DFT (r2SCAN) predicts that Al$_{3}$NiNb$_{3}$Ge$_{2}$ (No. 189) has a mean Nb Bader volume of 15.8 Å^3, a mean Ni Bader volume of 22.2 Å^3, a mean Al Bader volume of 7.5 Å^3 and a mean Ge Bader volume of 22.1 Å^3.